[r2SCAN] Mo3B (space group #162): unit-cell volume = 110.6 Å³, number of atoms in the cell = 8, volume per atom = 13.82 Å³
[r2SCAN] AgScSeS (space group #216): unit cell volume = 1320 Å³, number of formula units Z = 16
[HSE06] Ir8Li3ZnGe4 (space group #139): volume of the unit cell = 418.0 Å³, number of atoms in the cell = 32, volume per atom = 13.06 Å³
[r2SCAN+U+rVV10] CoSnF7 (space group R-3): cell volume V (hexagonal axes) = 2025 Å³, number of formula units Z = 18, volume per atom = 12.50 Å³
[MACE-MPA-0 (machine-learned potential)] Ti2Mn3Te4 (space group Cm): unit-cell volume (18 atoms) = 392.0 Å³
[PBE] CeRh3B (space group #221): conventional cell volume (Z = 1) = 75.75 Å³
[r2SCAN] CsK2YNb2O8 (space group P-3): unit cell volume (Z = 1) = 257.7 Å³
[PBEsol] BaCrSb2 (space group #139): volume of the unit cell = 456.1 Å³, number of atoms in the cell = 16